Q: What does rSCAN give for D022 Al₃Nb?
A: The unit cell volume (Z = 2) is 125.8 Å³.

Task: estimate the r2SCAN meta-GGA result for FeGaHfRu (space group I4̄m2).
Answer: unit cell volume (8 atoms) 117.7 Å³

Task: estimate the r2SCAN meta-GGA result for CaMg₄Zn₂ (space group P4₂/mnm).
Answer: unit cell volume (14 atoms) 312.3 Å³

Q: What does r2SCAN meta-GGA give for Cs2V4O9 (space group I-42d)?
A: The unit cell volume (Z = 4) is 999.0 Å³.